Ir2Pd3RuSi3 [Amm2, #38] by rVV10 (remark: doubtful: it includes the strain energy of another functional's geometry) → E_form -0.4 eV atom⁻¹
LuTe3 [P2_1/m, #11] by r²SCAN+D4 → E_form -0.9 eV atom⁻¹
RuScGe [P-62m, #189] by r2SCAN → E_form -0.8 eV atom⁻¹
Sn2ZnSr2OS6 [P-42_1m, #113] by r²SCAN0 → E_form -1.5 eV atom⁻¹
cubic pyrochlore AgSbO3 by PBEsol → E_form -1.0 eV atom⁻¹
AcCuTeO6 [P312] by r2SCAN → E_form -1.9 eV atom⁻¹
HgCdSeS [R-3m, #166], superlattice with a 4 + 4 repeat by PBEsol → E_form -0.3 eV atom⁻¹
InPb4Te5 [I4/mmm, #139] by r2SCAN → E_form -0.5 eV atom⁻¹
Al3NiNb2 [R-3m, #166] by N12 → E_form -0.5 eV atom⁻¹
Cs2MoSe4 [Pnma] by r²SCAN+rVV10 → E_form -1.0 eV atom⁻¹
NiMgTe [F-43m, #216] by r²SCAN+rVV10 → E_form -0.5 eV atom⁻¹
TaZr3Te8 [R-3m, #166] by r²SCAN+rVV10 → E_form -0.9 eV atom⁻¹
zircon-type VPrO4 by r2SCAN → E_form -3.2 eV atom⁻¹
B2 NiSi [Pm-3m] by r2SCAN → E_form -0.2 eV atom⁻¹; vs measured: NiSi (Pnma): formation enthalpy = -89.6 kJ/mol (298 K)
V4NbTa [F-43m, #216] by WC (remark: doubtful: it includes the strain energy of another functional's geometry) → E_form -0.1 eV atom⁻¹
LiYbW2O8 [P2/c] by r2SCAN → E_form -2.7 eV atom⁻¹